La-Pd-Pt compound La2PdPt [P2_1/m] by r²SCAN => elastic stiffness constant C11 96.7 GPa, elastic stiffness constant C12 75.1 GPa, elastic stiffness constant C13 63.5 GPa, elastic stiffness constant C22 103 GPa, elastic stiffness constant C23 67.9 GPa, elastic stiffness constant C33 103 GPa
lithium scandium fluoride (Li4ScF7) [F-43m] by r²SCAN => modulus of rigidity (G) 17 GPa, modulus of elasticity 47 GPa
LiCu2 [Immm] by the RPA on the volume (on r2SCAN's orbitals) => RPA equilibrium volume 12.07 Å3/atom
BaSrAu2Sb2 [P-3m1] by r2SCAN+rVV10 => electric field gradient Vzz at Sb -23.9 ×10²¹ V/m², (Vxx − Vyy)/Vzz at the Sb site 0.00, magnitude of the Sb quadrupole coupling constant 314 MHz, highest-frequency Sb NQR line 94.3 MHz
Ba-Pt-In compound BaPtIn6 [P4/mmm] by r²SCAN => bulk modulus K 58 GPa
Lu6Ge4O17 [P2/c] by r²SCAN => vibrational free energy F_vib at T = 50 K 67 meV/atom, vibrational free energy F_vib at T = 100 K 65 meV/atom, vibrational free energy F_vib at T = 200 K 55 meV/atom, vibrational free energy F_vib at T = 298 K 37 meV/atom, vibrational free energy F_vib at T = 600 K -54 meV/atom, vibrational free energy F_vib at T = 1000 K -229 meV/atom
Ce2AsON [P3m1] by r²SCAN => magnitude of the O quadrupole coupling constant 0.557 MHz, highest-frequency O NQR line 0.167 MHz, electric field gradient Vzz at N -0.70 ×10²¹ V/m², (Vxx − Vyy)/Vzz at the N site 0.00, magnitude of the N quadrupole coupling constant 0.348 MHz, highest-frequency N NQR line 0.261 MHz
cobalt titanium chloride (CoTiCl6) [R-3], fixed MnTiCl6 cell by TASK => magnetic moment 0.38 μ_B/atom
La8Ga2Ti2O19 [Pm] by r²SCAN => D_calc 5.54 g cm⁻³
Co-Pd compound Co4Pd3 [P3m1], Ir on the Co site (Ir_Co) (site 2 of 8), 12.5% Ir substitution by GGA-PBEsol => density of electronic states g(E) within roughly 0.4 eV on either side of the Fermi level 1.121 states/eV per atom, spin polarization near the Fermi level -52.72 %, net spin magnetization integrated over the cell 15.18 μ_B, maximum atom-resolved spin moment 1.987 μ_B
C2H6Ag2N12 [C2/c] by HSE => theoretical band gap 1.71 eV
H9Si3N [P-1] by r2SCAN+rVV10 => elastic stiffness constant C11 22.3 GPa, elastic stiffness constant C12 6.1 GPa, elastic stiffness constant C13 -0.5 GPa, elastic stiffness constant C22 20.7 GPa, elastic stiffness constant C23 1.3 GPa, elastic stiffness constant C33 15.7 GPa
Nb(110)/Sn-terminated 211 MAX-type Ti2SnC(0001) by r2SCAN+rVV10 => interface separation energy 3.65 J/m^2, min(W_sep, 2γ_metal) 3.65 J/m^2, Young's contact angle 61.9 degrees, equilibrium interfacial distance d0 2.38 Å
hafnium ruthenium iron germanide (HfRuFeGe) [F-43m] by rev-vdW-DF2 => R(589 nm) 54.43 %, real refractive index (589 nm) 4.722, imaginary refractive index (589 nm) 2.950, real refractive index (193 nm) 1.811, imaginary refractive index (193 nm) 2.464
GdBiCu2O2Se2 [P4mm] by r²SCAN => average Bader volume per Gd atom 15.4 Å3, average Bader volume per Bi atom 18.9 Å3, average Bader volume per Cu atom 13.2 Å3, average Bader volume per O atom 12.4 Å3, average Bader volume per Se atom 25.2 Å3
barium iridium antimonide (BaIrSb) [P2_13] by r2SCAN+rVV10 => reflection dip wavelength λ_dip 690 nm, reflectivity at the bottom of the spectral dip 42 %